Within r2SCAN, Cr3C2N (21-31) [P-62m, no. 189] (non-spin-polarized) is found to have an E_surf of 3.44 J/m². The (110) surface of FePt5 [P4/mmm] (3.9 Å film) was studied in HSE06 (remark: doubtful: it includes the strain energy of another functional's geometry), where its E_surf equals 2.09 J/m². Within r2SCAN+rVV10, Mg4Se3S (1 1 0) [Pmn21, no. 31] (terminated by MgSe over MgSe and MgSe) is found to have an E_surf of 0.63 J/m². TaAlSi (0001) [P3212, no. 153] (6.7 Å slab) was studied in rev-vdW-DF2 (remark: doubtful: it includes the strain energy of another functional's geometry), where its E_surf equals 2.25 J/m². Ca5Pd2Au (1 0 1) [I4/mcm, no. 140] (terminated by a half-occupied layer of Ca over Ca and Pd) was studied in r2SCAN, where its E_surf equals 0.70 J/m². V4N (01-16) [P3121, no. 152] was studied in r2SCAN, where its E_surf equals 2.16 J/m². Within r2SCAN, Rh3Sb2 (50-51) [P-6m2, no. 187] is found to have an E_surf of 1.27 J/m². GeSiH2 (3 1 0) [P213, no. 198] was studied in r2SCAN, where its E_surf equals 0.79 J/m². Within r2SCAN, BaPd2S4 (0 0 1) [P21/m, no. 11] (terminated by a half-occupied layer of Ba2S2 over S) is found to have an E_surf of 0.65 J/m². The (11-20) surface plane of InN (indium nitride) was studied in r2SCAN, where its E_surf equals 1.53 J/m². La5GaSn2 (4 1 1) [I4/mcm, no. 140] was studied in r2SCAN (remark: perhaps lowered by a distortion), where its E_surf equals 0.85 J/m². Within r2SCAN, Mn5Ga (3 1 -2) [C2/m, no. 12] is found to have an E_surf of 1.44 J/m².